| Compound | Space group | System | Method | Seebeck coefficient at 900 K (doping 1e+18 per cm³) [μV/K] | Seebeck coefficient at 900 K (doping 1e+19 per cm³) [μV/K] | Seebeck coefficient at 900 K (doping 1e+20 per cm³) [μV/K] | Seebeck coefficient at 900 K (doping 1e+21 per cm³) [μV/K] |
|---|---|---|---|---|---|---|---|
| Sr(SCN)2 | C2/c | electrons | r2SCAN + SOC | -796 | -597 | -399 | -199 |